Calculations on NbYN2 (P63/mmc, no. 194) with r2SCAN yield a bulk modulus B of 247 GPa.
With r²SCAN, of the electrons alone, at long wavelengths, we obtain for SnCdNa2S4 (Pmn21, no. 31) an optical anisotropy Δn of 0.172 and an optical index n of 2.016.